calcite-type InBO3
functional: MACE-MPA-0 (machine-learned potential)
unit cell volume (hexagonal axes): 326.6 Å³
number of formula units Z: 6
volume per atom: 10.89 Å³

Hg2AgSbI2 (I-42d, no. 122)
functional: DFT-r2SCAN
unit cell volume: 894.2 Å³
number of formula units Z: 4

RuCuAl2 (Fm-3m)
functional: WC
unit cell volume: 208.7 Å³
number of formula units Z: 4

GaY2P3 (P3m1, no. 156)
functional: r2SCAN+rVV10
unit cell volume: 1709 Å³
number of atoms in the cell: 78

HfV2P (Cmcm)
functional: PET-OMat-S (machine-learned potential)
unit cell volume: 240.2 Å³
number of formula units Z: 4

Ni2ZrGe3 (I4/mmm, no. 139)
functional: DFT-PBEsol
unit cell volume (24 atoms): 362.2 Å³

Ni4Y3As4 (Immm, no. 71)
functional: DFT-PBEsol
unit cell volume: 366.6 Å³
number of atoms in the cell: 22

CoPtSi4 (R-3m, no. 166)
functional: DFT-PBE
unit cell volume (hexagonal axes): 260.9 Å³
number of formula units Z: 3

Li3Ni3SnGe (R3m)
functional: DFT-r2SCAN
unit cell volume (hexagonal axes): 300.2 Å³
number of atoms in the cell: 24

Hf4GePN2 (P-6m2, no. 187)
functional: DFT-PBEsol
unit cell volume (Z = 1): 116.8 Å³

Mo3Y2Si4 (P21/c, no. 14)
functional: DFT-r2SCAN
unit cell volume: 301.9 Å³
number of atoms in the cell: 18
volume per atom: 16.77 Å³

PbZnCd2SSe3 (Pm)
functional: PET-OMAD-S (machine-learned potential)
unit cell volume: 216.5 Å³
number of atoms in the cell: 8

ReSnSe4 (P2/m, no. 10)
functional: DFT (LDA)
remark: doubtful
unit cell volume: 132.5 Å³
number of atoms in the cell: 6

In4NAsSb2 (R3m, no. 160)
functional: PET-OMat-S (machine-learned potential)
unit cell volume (hexagonal axes): 703.9 Å³
number of atoms in the cell: 24

GaAl4BN6 (Cm)
functional: PET-MAD-S 1.6 (machine-learned potential)
unit cell volume (24 atoms): 234.3 Å³

SnNbCa2O6 (I4/m, no. 87)
functional: WC
unit cell volume: 260.0 Å³
number of formula units Z: 2

Al3PAs2 (Imm2)
functional: GFN1-xTB (tight binding)
unit cell volume: 257.9 Å³
number of formula units Z: 2

VGaMg2O6 (R3, no. 146)
functional: DFT-r2SCAN
unit cell volume (hexagonal axes, 30 atoms): 298.3 Å³

In3GaP4 (R3m)
functional: CHGNet 0.3.0+D3(BJ) (machine-learned potential)
unit cell volume (hexagonal axes): 565.6 Å³
number of formula units Z: 3
volume per atom: 23.57 Å³

Zn2Ca2Sr (Cmmm, no. 65)
functional: DFT-r2SCAN
unit cell volume (Z = 2): 318.3 Å³

corundum-type In2O3 (R-3c, no. 167)
functional: MACE-MPA-0+D3(BJ) (machine-learned potential)
unit cell volume (hexagonal axes, Z = 6): 390.1 Å³

Ag2BeF4 (I-42m, no. 121)
functional: DFT-PBEsol
unit cell volume (14 atoms): 192.0 Å³

FeB-type LaSi
functional: DFT (LDA)
unit cell volume: 197.0 Å³
number of formula units Z: 4

Mo3VLiO12 (P1, no. 1)
functional: r2SCAN+rVV10
unit cell volume: 199.1 Å³
number of formula units Z: 1

Ag3NaGe2O6 (C2/m, no. 12)
functional: DFT-r2SCAN
unit cell volume (24 atoms): 290.9 Å³

BiZnP (P3m1, no. 156)
functional: DFT-r2SCAN
unit cell volume (3 atoms): 64.18 Å³

Pt2CoLa6 (P21/c, no. 14)
functional: DFT-r2SCAN
unit cell volume (18 atoms): 547.7 Å³

LuLiRb2F6 (P63mc, no. 186)
functional: DFT-HSE06
unit cell volume: 332.4 Å³
number of atoms in the cell: 20

VScSb (I4/mmm, no. 139)
functional: HISS+SOC
unit cell volume (12 atoms): 236.4 Å³
volume per atom: 19.70 Å³

LaBaPSe (R3m, no. 160)
functional: MACE-MPA-0+D3(BJ) (machine-learned potential)
unit cell volume (hexagonal axes): 375.2 Å³
number of formula units Z: 3

Al2SnI2 (I-4m2)
functional: r2SCAN+rVV10
unit cell volume (10 atoms): 350.1 Å³
volume per atom: 35.01 Å³

SnCdCu2O4 (Imm2, no. 44)
functional: DFT-r2SCAN
remark: not the ground state
unit cell volume (Z = 2): 252.9 Å³
volume per atom: 15.81 Å³